crystal & space group & method & result \\
\hline
orthorhombic IrGaS & Pmn2₁, no. 31 & r²SCAN & stiffness coefficient c44 119 GPa; stiffness coefficient c55 59.8 GPa; stiffness coefficient c66 95.8 GPa \\
chalcopyrite ZnGeSb₂ & I4̄2d, no. 122 & r2SCAN+rVV10 & EFG V_zz (Zn) 0.25 ×10²¹ V/m²; Zn-site field-gradient asymmetry parameter 0.00; absolute value of eQV_zz/h at the zinc nucleus 0.750 MHz; highest-frequency Zn NQR line 0.225 MHz; EFG V_zz (Ge) 0.41 ×10²¹ V/m²; Ge-site field-gradient asymmetry parameter 0.00 \\